Computed values

Task: estimate the r2SCAN+rVV10 result for monoclinic Ag3ReBr6Cl2 in C2/m, monoclinic.
Answer: resistivity times mean free path along worst axis 143 ×10⁻¹⁶ Ω m² and spin polarisation of current 100 %